Calculated properties

## Cu2Pd3O5 [Cccm, No. 66]
Slack's formula on r2SCAN+U's elastic constants results
lattice thermal conductivity estimated with the Slack equation at 300 K: 0.9 W/(m·K)